Simulation summary

We ran DFT (r2SCAN) on scandium(III) selenide (R-3) and found that its first-neighbor distance r(Sc–Se) is 2.67 Å.

When the (101) surface of ZrNiZn4 (Pmma) (no spin) is calculated with DFT (r2SCAN), the surface energy γ is 1.58 J/m^2.

We ran DFT-PBEsol on Mg2SeTe (I-42d) (at 1.5 GPa) and found that its mean atomic volume is 28.6 Å³/atom.

We ran r2SCAN with HSE06 band edges on the point defect Sr$_{\mathrm{Ag}}$ in silver nitrate (R3c) (chemical potentials set by the host's decomposition products) and found that its E$_f$(q = +1, E$_F$ = E$_{VBM}$) is -0.38 eV and its E$_f$(q = -1, E$_F$ = E$_{VBM}$) is 5.58 eV.

When Al$_4$Ag$_2$Sr$_3$ (C2/m) is calculated with DFT (r2SCAN), the interband imaginary permittivity ε″ at 3 eV is 8.1 and the interband imaginary permittivity ε″ at 5 eV is 3.4.

We ran r2SCAN, against HSE06's band edges on interstitial Ar in YMgScO4 (Pnma) and found that its donor CTL below the CB minimum is 2.95 eV and its depth of the defect's deepest level from the nearer band edge is 1.85 eV.

We ran DFT-PBEsol on the neutral point defect Mn$_{\mathrm{In}}$ in InCu$_4$Mn (P6$_3$mc) (36-atom simulation cell, with respect to the elemental phases) and found that its ΔE$_f$ is 1.27 eV.

When Zn$_6$CuRhSr$_2$ (Fm-3m) is calculated with DFT (r2SCAN), the highest-frequency Zn NQR line is 10.3 MHz.

When Hf6IrSn (R-3) is calculated with DFT (r2SCAN), the density of states at the Fermi level is 0.57 per eV per atom.

We ran r2SCAN+U+rVV10 on the neutral point defect V$_{\mathrm{Cl}}$ in titanium(III) oxychloride (Pmmn) (Cl-rich) and found that its ΔE$_f$ is 4.25 eV.

When AlBaSiH (P3m1) is calculated with r2SCAN + spin-orbit coupling (remark: The undoped crystal's own electrons and holes change the coefficient by 10 μV/K or more up to 10¹⁹ per cm³ at 900 K, and the second set's often at heavier doping and lower temperature too. Those values hang on the gap, and on giving electrons and holes the same relaxation time. r2SCAN usually makes a gap too narrow. HSE06 gives these bands a gap of 1.18 eV), the intrinsic carrier density at 600 K is 1.3e+16 cm^-3 and the intrinsic carrier density at 900 K is 5.6e+17 cm^-3.

We ran DFT (r2SCAN) on GaZnMg$_2$ (P4/mmm) and found that its zinc 3d density of states at the Fermi energy per eV per zinc atom is 0.005, its gallium 4s density of states at the Fermi energy per eV per gallium atom is 0.089 and its gallium 4p density of states at the Fermi energy per eV per gallium atom is 0.46.